With DFT-PBEsol, we obtain for RhSc3O (Cmcm) a net moment m per formula unit of 0.00 Bohr magnetons. Calculations on GdB4 (gadolinium tetraboride) (P4/mbm) with DFT-r2SCAN yield a net moment m per formula unit of 0.00 Bohr magnetons.